First-principles data

Formula, Space group, Functional, Magnetic moment [μB/formula unit]
Mn2H2I7, P1, r2SCAN+U+rVV10, 9.00